{"compound": "KZnRuCl6", "space_group": "P312", "method": "r2SCAN+rVV10", "site moments (Ru) [μB]": 0.72}
{"compound": "Cd3O2S", "space_group": "Cc, #9", "method": "r2SCAN+SOC", "remark": "The undoped crystal's own electrons and holes change the coefficient by 10 μV/K or more up to 10¹⁹ per cm³ at 600 K and up to 10²⁰ at 900 K, and the second set's often at heavier doping and lower temperature too. Those values, of which some even have their sign reversed, hang on the gap, and on giving electrons and holes the same relaxation time. r2SCAN usually makes a gap too narrow. HSE06 gives these bands a gap of 1.14 eV", "undoped Seebeck coefficient (third, 300 K) [μV/K]": -651, "undoped Seebeck coefficient (third, 600 K) [μV/K]": -322, "undoped Seebeck coefficient (third, 900 K) [μV/K]": -220}
{"compound": "L12 Ni3Pt (110)", "space_group": "Pm-3m, #221", "method": "r2SCAN", "surface energy [J/m²]": 2.26}
{"compound": "TiV2Ir", "space_group": "P42/mmc", "method": "r2SCAN+SOC", "density of states within about 0.4 eV of the Fermi level [states/eV per atom]": 0.794}
{"compound": "SbAsF8", "space_group": "P21/m", "method": "r2SCAN+rVV10", "remark": "has imaginary modes", "most imaginary phonon frequency [cm-1]": -38, "highest phonon frequency [cm-1]": 739, "highest longitudinal phonon frequency at gamma [cm-1]": 739}
{"compound": "C4Co4Na12O28P3Te", "space_group": "P1, #1", "method": "r2SCAN+U", "volume [Å³ per atom]": 11.9}
{"compound": "cubic hafnium vanadate", "space_group": "Pa-3, #205", "system": "hole transport", "method": "HSE06+SOC", "remark": "The holes are so heavy that they may hop rather than move in bands, which the calculation assumes", "Seebeck coefficient at 900 K (doping 1e+18 per cm³) [μV/K]": 835, "Seebeck coefficient at 900 K (doping 1e+19 per cm³) [μV/K]": 637, "Seebeck coefficient at 900 K (doping 1e+20 per cm³) [μV/K]": 438, "Seebeck coefficient at 900 K (doping 1e+21 per cm³) [μV/K]": 239}
{"compound": "RhV3S8", "space_group": "C2", "method": "r2SCAN+rVV10", "magnetic moment [μB per atom]": 0.17}
{"compound": "BiO6Sr3 (11-23)", "space_group": "R-3, #148", "system": "Bi termination above O and, on the other side, O termination above 2 O", "method": "r2SCAN", "mean surface energy [J/m²]": 0.53, "mean tensile surface stress averaged over directions [N/m]": 0.5}
{"compound": "Al4PtSr2Zn3", "space_group": "P-4m2, #115", "method": "r2SCAN", "volume [Å³ per atom]": 20.4}
{"compound": "Pt14AuIn", "space_group": "Amm2", "method": "r2SCAN", "formation energy [eV per atom]": -0.05}
{"compound": "Na2Nb2SSe3", "space_group": "P3m1, #156", "method": "r2SCAN shifted to the HSE06 gap", "theoretical onset above band gap [eV]": 0.51, "onset of direct absorption at 10 per μm [eV]": 1.65, "direct absorption at 589 nm [per μm]": 37, "efficiency of an ideal solar cell 0.5 μm thick by direct absorption [%]": 18.7}